We ran r2SCAN with spin–orbit coupling on alpha-HC(NH2)2SnI3 (Amm2) and found that its magnitude of the valence-band spin splitting is 53 meV, its valence-band spin-splitting constant is 1.4 eV Å, its conduction-band spin-orbit splitting Δ_SO is 0.43 eV, its spin-splitting energy ΔE (CB) is 110 meV and its spin-splitting parameter α of the conduction band is 2.3 eV Å.